a-Ga₁₆Ge₂₄As₂₁Se₃₉ / r²SCAN with HSE06's shift (remark: a learned potential made the glass; this method failed a lab check: Tauc gap, between like materials) / calculated Tauc-plot optical bandgap: 1.022 eV
amorphous 90.1SiO₂·6B₂O₃·3.8Al₂O₃ / r²SCAN with HSE06's shift (remark: a learned potential made the glass) / calculated Tauc-plot optical bandgap: 7.810 eV / refractive index at 633 nm: 1.471
amorphous 69.3HfO₂·30.7Sc₂O₃ / r²SCAN with HSE06's shift (remark: a learned potential made the glass) / calculated Tauc-plot optical bandgap: 5.434 eV / refractive index at 633 nm: 2.086
a-Si₁₆Se₈₄ / r²SCAN with HSE06's shift (remark: a learned potential made the glass; this method failed a lab check: Tauc gap, between like materials) / calculated Tauc-plot optical bandgap: 1.651 eV